Mo substituting for Ta (Mo(Ta)) in Ta4V3Rh (P4/mmm, no. 123) (1 out of 16) was studied in r2SCAN, where its substitution energy equals 0.0 eV.
Sc substituting for Ta (ScTa) (site 3 of 3) in Ta5Ru3 (P4/mmm, no. 123) (1 out of 20) was studied in HSE06 (remark: doubtful: the cells may differ in a second way, such as a distortion that only some of them made, so their differences needn't come from the stated change), where its substitution energy equals -1.1 eV.
Within PET-OMat-S (machine-learned potential), As substituting for Te (site 2 of 3) in Hf2STe3 (Pm) (1 in 12) (remark: doubtful: it includes the strain energy of another functional's geometry) is found to have a substitution energy of 0.9 eV.
Si substituting for In in InAl4P5 (Cm) (1 in 5) was studied in HSE06 (remark: doubtful: it includes the strain energy of another functional's geometry), where its substitution energy equals 1.4 eV.
Sb substituting for Ge (SbGe) (9-fold site) in Zr5Ge3 (Fmmm, no. 69) (1 out of 12) was studied in PBEsol, where its substitution energy equals 0.6 eV.
Within rVV10, Cl substituting for C (ClC) in Ni3C (R-3c, no. 167) (1 out of 8) (remark: doubtful: it includes the strain energy of another functional's geometry) is found to have a substitution energy of 2.2 eV.
Cl substituting for O (site 2 of 8) in Ga3AlSiO8 (Cm) (1 in 16) was studied in PBEsol, where its substitution energy equals 5.4 eV.
Within rVV10, Ge substituting for Bi (GeBi) in BiAlO3 (P4mm, no. 99) (1 out of 8) (remark: doubtful: it includes the strain energy of another functional's geometry) is found to have a substitution energy of 1.5 eV.
Cd substituting for In (CdIn) (6-fold site) in In3S4 (I41/amd, no. 141) (1 out of 12) was studied in r2SCAN, where its substitution energy equals -0.8 eV.
Hf substituting for Cu (HfCu) in BaCu2O2 (I41/amd, no. 141) (1 out of 12) was studied in SevenNet-l3i5 (machine-learned potential), where its substitution energy equals -1.0 eV.
Within SevenNet-l3i5 (machine-learned potential), S substituting for O in La3AlO (Pm-3m) (1 in 8) is found to have a substitution energy of 3.2 eV.
In substituting for Cu (InCu) in β-CuCNS (R3m, no. 160) (1 out of 8) was studied in HSE06, where its substitution energy equals 1.0 eV.
Within r²SCAN+rVV10, Ag substituting for Zn (AgZn) (site 1 of 3) in Ca2PdZn4Si3 (P-4m2, no. 115) (1 out of 12) is found to have a substitution energy of 0.3 eV.
Within PBEsol, Au substituting for Hg (AuHg) in wurtzite-stannite Ag2HgSnSe4 (1 out of 4) is found to have a substitution energy of 0.9 eV.
Within PBEsol, Te substituting for Ir (TeIr) in IrO2 (P42/mnm, no. 136) (1 out of 16) is found to have a substitution energy of 0.9 eV.
Within HSE06, W substituting for Re (WRe) in ReSTe (F-43m, no. 216) (1 out of 16) (remark: doubtful: it includes the strain energy of another functional's geometry) is found to have a substitution energy of -0.4 eV.
Within r2SCAN, Al substituting for As (AlAs) (site 2 of 2) in Y8GeAs4S3 (R-3m, no. 166) (1 out of 8) is found to have a substitution energy of 4.0 eV.
O substituting for N (ON) (next to 4 Sc and 2 Y) in Y2Sc5AlN8 (C2/m, no. 12) (1 out of 16) was studied in r2SCAN, where its substitution energy equals -3.1 eV.
Cd substituting for Al in Ti3AlB4 (Pmmm) (1 in 4) was studied in HSE06, where its substitution energy equals 1.0 eV.
Ba substituting for Nb (BaNb) in monoclinic YNbO4 (1 out of 4) was studied in PBEsol (remark: doubtful), where its substitution energy equals 8.2 eV.
Within HSE06, S substituting for Se (3-fold site) in In2ZrSe3 (P21/m) (1 in 12) (remark: doubtful: it includes the strain energy of another functional's geometry) is found to have a substitution energy of -0.3 eV.
Cd substituting for Sb in Rh4Zn3Sb (I4/mmm) (1 in 4) was studied in MS1 (remark: doubtful: it includes the strain energy of another functional's geometry), where its substitution energy equals 1.3 eV.
Within PBEsol, Br substituting for S (BrS) in Ag2HgSnS2Se2 (C2, no. 5) (1 out of 8) is found to have a substitution energy of 0.1 eV.
Within HSE06, Ga substituting for In in Hf6RuIn2 (P-62m) (1 in 6) is found to have a substitution energy of -0.5 eV.